Simulation summary

Compound	Symmetry	System	Theory	Result
BaCaSb	P4/nmm	-	PET-MAD-S 1.6 (machine-learned potential)	lowest ω_opt(Γ) (< 0 if imaginary) 56.99 cm^-1
Ag₂ZnCl₄	I4̄	-	DFT (PBEsol)	lowest ω_opt(Γ) (< 0 if imaginary) 20.88 cm^-1; mean high-frequency relative permittivity 3.592; n∞ (orientational average) 1.895; extraordinary minus ordinary refractive index -0.028
FePt	P4/nmm	-	DFT (PBEsol)	lowest ω_opt(Γ) (< 0 if imaginary) 63.41 cm^-1
Ti₂InC MAX phase	-	-	PET-OMat-S (machine-learned potential)	lowest ω_opt(Γ) (< 0 if imaginary) 61.99 cm^-1
LaZnPO	R3̄m	-	r2SCAN+D3(BJ)	lowest ω_opt(Γ) (< 0 if imaginary) 73.38 cm^-1; mean high-frequency relative permittivity 7.860; n∞ (orientational average) 2.804
In₃Ga₂AsP₄	R3m	-	PET-MAD-S 1.6 (machine-learned potential)	lowest ω_opt(Γ) (< 0 if imaginary) 38.91 cm^-1; isotropic average of the lattice thermal conductivity tensor at 300 K 21.28 W/(m·K); κL perpendicular to c at 300 K 23.61 W/(m·K); direction-averaged lattice contribution to the thermal conductivity at 300 K with every element isotopically pure 21.49 W/(m·K)
InGa₂AlAs₄	Pmm2	+1.6% biaxial strain in the (100) plane	DFT (PBEsol)	lowest ω_opt(Γ) (< 0 if imaginary) 52.79 cm^-1
Mg₅S₄Te	I4̄m2	-2% biaxial strain in the (001) plane	r2SCAN+D3(BJ)-ATM	lowest ω_opt(Γ) (< 0 if imaginary) 49.66 cm^-1; mean high-frequency relative permittivity 4.092; n∞ (orientational average) 2.023; extraordinary minus ordinary refractive index 0.000